| Crystal | Symmetry | Theory | Enthalpy of formation [eV/atom] |
|---|---|---|---|
| MnNb2Ru | #123 | r2SCAN | -0.13 |
| Cr3CuO8 | #12 | r2SCAN+U | -1.67 |
| AuMn2Ni | #139 | r2SCAN | -0.22 |
| Al3Co7Fe2 | #71 | PET-OMat-S (machine-learned potential) | -0.31 |
| AlGaS4Sr | #125 | r2SCAN+D3(BJ)-ATM+SOC | -1.59 |
| Ca3Se2Te | #164 | r2SCAN+rVV10 | -2.18 |
| La2PdGa12 | P4/nbm | r2SCAN | -0.50 |
| AuGaNbTi | #47 | r2SCAN | -0.39 |